Calculated properties

compound; symmetry; case; functional; remark; result
C₁₂H₂₂CaO₁₄; C2; negative charge carriers (e⁻); r2SCAN+SOC; The electrons are so heavy that they may hop rather than move in bands, which the calculation assumes; "S (300 K, doping 1e+18 cm⁻³) -690 uV/K; S (300 K, doping 1e+19 cm⁻³) -491 uV/K; S (300 K, doping 1e+20 cm⁻³) -292 uV/K; S (300 K, doping 1e+21 cm⁻³) -91 uV/K"
orthorhombic OsB₂; Pmmn; negative charge carriers (e⁻); HSE06+SOC; -; "S (300 K, doping 1e+18 cm⁻³) 0 uV/K; S (300 K, doping 1e+19 cm⁻³) 0 uV/K; S (300 K, doping 1e+20 cm⁻³) 0 uV/K; S (300 K, doping 1e+21 cm⁻³) -1 uV/K"
ZnAl₂S₄; Fd3̄m; negative charge carriers (e⁻); r2SCAN+SOC; -; "S (300 K, doping 1e+18 cm⁻³) -479 uV/K; S (300 K, doping 1e+19 cm⁻³) -285 uV/K; S (300 K, doping 1e+20 cm⁻³) -118 uV/K; S (300 K, doping 1e+21 cm⁻³) -34 uV/K"
Sr₂GaTaO₆; I4/m; hole-type charge carriers; HSE06+SOC; -; "S (300 K, doping 1e+18 cm⁻³) 717 uV/K; S (300 K, doping 1e+19 cm⁻³) 519 uV/K; S (300 K, doping 1e+20 cm⁻³) 322 uV/K; S (300 K, doping 1e+21 cm⁻³) 137 uV/K"
C8H6CdClN3O3S; P21; electrons; r2SCAN+SOC; The electrons are so heavy that they may hop rather than move in bands, which the calculation assumes; "S (300 K, doping 1e+18 cm⁻³) -765 uV/K; S (300 K, doping 1e+19 cm⁻³) -566 uV/K; S (300 K, doping 1e+20 cm⁻³) -368 uV/K; S (300 K, doping 1e+21 cm⁻³) -164 uV/K"
γ-GaSe; R3m; electrons; HSE06+SOC; -; "S (300 K, doping 1e+18 cm⁻³) -458 uV/K; S (300 K, doping 1e+19 cm⁻³) -295 uV/K; S (300 K, doping 1e+20 cm⁻³) -160 uV/K; S (300 K, doping 1e+21 cm⁻³) -45 uV/K"
ZnGa₄As₄S; R3m; negative charge carriers (e⁻); r2SCAN+SOC; -; "S (300 K, doping 1e+18 cm⁻³) -175 uV/K; S (300 K, doping 1e+19 cm⁻³) -59 uV/K; S (300 K, doping 1e+20 cm⁻³) -55 uV/K"
Y₂Se₃; Fddd; hole-type charge carriers; r2SCAN+SOC; -; "S (300 K, doping 1e+18 cm⁻³) 496 uV/K; S (300 K, doping 1e+19 cm⁻³) 301 uV/K; S (300 K, doping 1e+20 cm⁻³) 128 uV/K; S (300 K, doping 1e+21 cm⁻³) 28 uV/K"
Sr₃Si₂B₆O₁₆; P1̄; negative charge carriers (e⁻); r2SCAN+SOC; -; "S (300 K, doping 1e+18 cm⁻³) -412 uV/K; S (300 K, doping 1e+19 cm⁻³) -221 uV/K; S (300 K, doping 1e+20 cm⁻³) -73 uV/K; S (300 K, doping 1e+21 cm⁻³) -36 uV/K"
Ba3ZnSb2O9; P63/mmc; holes; r2SCAN+SOC; -; "S (300 K, doping 1e+18 cm⁻³) 711 uV/K; S (300 K, doping 1e+19 cm⁻³) 513 uV/K; S (300 K, doping 1e+20 cm⁻³) 322 uV/K; S (300 K, doping 1e+21 cm⁻³) 145 uV/K"
Tl₂TeCl₆; Fm3̄m; hole-type charge carriers; r2SCAN+SOC; -; "S (300 K, doping 1e+18 cm⁻³) 741 uV/K; S (300 K, doping 1e+19 cm⁻³) 542 uV/K; S (300 K, doping 1e+20 cm⁻³) 343 uV/K; S (300 K, doping 1e+21 cm⁻³) 140 uV/K"
Na₂ZrSe₃; C2/m; negative charge carriers (e⁻); r2SCAN+SOC; -; "S (300 K, doping 1e+18 cm⁻³) -525 uV/K; S (300 K, doping 1e+19 cm⁻³) -335 uV/K; S (300 K, doping 1e+20 cm⁻³) -189 uV/K; S (300 K, doping 1e+21 cm⁻³) -79 uV/K"
BiSe2; C2/m; holes; r2SCAN+SOC; The undoped crystal's own electrons and holes change the coefficient by 10 μV/K or more up to 10¹⁸ per cm³ at 600 K and up to 10¹⁹ at 900 K, and the second set's often at heavier doping and lower temperature too. Those values hang on the gap, and on giving electrons and holes the same relaxation time. r2SCAN usually makes a gap too narrow. HSE06 gives these bands a gap of 0.99 eV; "S (300 K, doping 1e+18 cm⁻³) 490 uV/K; S (300 K, doping 1e+19 cm⁻³) 302 uV/K; S (300 K, doping 1e+20 cm⁻³) 175 uV/K; S (300 K, doping 1e+21 cm⁻³) 89 uV/K"
BiInTa₂O₈; P1̄; hole-type charge carriers; HSE06+SOC; The holes are so heavy that they may hop rather than move in bands, which the calculation assumes; "S (300 K, doping 1e+18 cm⁻³) 742 uV/K; S (300 K, doping 1e+19 cm⁻³) 544 uV/K; S (300 K, doping 1e+20 cm⁻³) 346 uV/K; S (300 K, doping 1e+21 cm⁻³) 146 uV/K"
CuAu-I ordered In₀.₅Ga₀.₅As; -; hole-type charge carriers; r2SCAN+SOC; The undoped crystal's own electrons and holes change the coefficient by 10 μV/K or more up to 10¹⁸ per cm³ at 600 K and up to 10¹⁹ at 900 K, and the second set's often at heavier doping and lower temperature too. Those values, of which some even have their sign reversed, hang on the gap, and on giving electrons and holes the same relaxation time. r2SCAN usually makes a gap too narrow. HSE06 gives these bands a gap of 0.59 eV; "S (300 K, doping 1e+18 cm⁻³) 379 uV/K; S (300 K, doping 1e+19 cm⁻³) 222 uV/K; S (300 K, doping 1e+20 cm⁻³) 101 uV/K; S (300 K, doping 1e+21 cm⁻³) 38 uV/K"
BaLa₂In₂S₇; Pbam; negative charge carriers (e⁻); r2SCAN+SOC; -; "S (300 K, doping 1e+18 cm⁻³) -327 uV/K; S (300 K, doping 1e+19 cm⁻³) -147 uV/K; S (300 K, doping 1e+20 cm⁻³) -53 uV/K"
ordered SrSe₀.₂S₀.₈; C2/m; negative charge carriers (e⁻); r2SCAN+SOC; -; "S (300 K, doping 1e+18 cm⁻³) -496 uV/K; S (300 K, doping 1e+19 cm⁻³) -300 uV/K; S (300 K, doping 1e+20 cm⁻³) -125 uV/K; S (300 K, doping 1e+21 cm⁻³) -32 uV/K"
TbAuGe; P6₃mc; hole-type charge carriers; r2SCAN+SOC; The undoped crystal's own electrons and holes change the coefficient by 10 μV/K or more up to 10²⁰ per cm³ at 300 K, up to 10²⁰ at 600 K and up to 10²⁰ at 900 K, and the second set's often at heavier doping and lower temperature too. Those values, of which some even have their sign reversed, hang on the overlap, and on giving electrons and holes the same relaxation time. r2SCAN can close a real gap. In the DFT code and without spin-orbit coupling, HSE06 gives these bands no gap; "S (300 K, doping 1e+18 cm⁻³) -32 uV/K; S (300 K, doping 1e+19 cm⁻³) -31 uV/K; S (300 K, doping 1e+20 cm⁻³) -14 uV/K; S (300 K, doping 1e+21 cm⁻³) 15 uV/K"
high-temperature monoclinic BiPO₄; -; hole-type charge carriers; r2SCAN+SOC; -; "S (300 K, doping 1e+18 cm⁻³) 566 uV/K; S (300 K, doping 1e+19 cm⁻³) 369 uV/K; S (300 K, doping 1e+20 cm⁻³) 184 uV/K; S (300 K, doping 1e+21 cm⁻³) 77 uV/K"
Na₄P₂S₆; C2/m; hole-type charge carriers; HSE06+SOC; -; "S (300 K, doping 1e+18 cm⁻³) 619 uV/K; S (300 K, doping 1e+19 cm⁻³) 421 uV/K; S (300 K, doping 1e+20 cm⁻³) 229 uV/K; S (300 K, doping 1e+21 cm⁻³) 73 uV/K"
CaAs; P6̄2m; negative charge carriers (e⁻); r2SCAN+SOC; The undoped crystal's own electrons and holes change the coefficient by 10 μV/K or more up to 10¹⁹ per cm³ at 300 K, up to 10²⁰ at 600 K and up to 10²⁰ at 900 K, and the second set's often at heavier doping and lower temperature too. Those values hang on the gap, and on giving electrons and holes the same relaxation time. r2SCAN can close a real gap. HSE06 gives these bands a gap of 0.27 eV; "S (300 K, doping 1e+18 cm⁻³) -142 uV/K; S (300 K, doping 1e+19 cm⁻³) -176 uV/K; S (300 K, doping 1e+20 cm⁻³) -116 uV/K; S (300 K, doping 1e+21 cm⁻³) -40 uV/K"
CaZnSi₃O₈; P1̄; hole-type charge carriers; HSE06+SOC; The holes are so heavy that they may hop rather than move in bands, which the calculation assumes; "S (300 K, doping 1e+18 cm⁻³) 724 uV/K; S (300 K, doping 1e+19 cm⁻³) 526 uV/K; S (300 K, doping 1e+20 cm⁻³) 328 uV/K; S (300 K, doping 1e+21 cm⁻³) 138 uV/K"
Ho2O2(CN2); P-3m1; electrons; r2SCAN+SOC; -; "S (300 K, doping 1e+18 cm⁻³) -455 uV/K; S (300 K, doping 1e+19 cm⁻³) -261 uV/K; S (300 K, doping 1e+20 cm⁻³) -100 uV/K; S (300 K, doping 1e+21 cm⁻³) -45 uV/K"
K2Zr(BO3)2; R-3m; holes; HSE06+SOC; -; "S (300 K, doping 1e+18 cm⁻³) 618 uV/K; S (300 K, doping 1e+19 cm⁻³) 420 uV/K; S (300 K, doping 1e+20 cm⁻³) 227 uV/K; S (300 K, doping 1e+21 cm⁻³) 58 uV/K"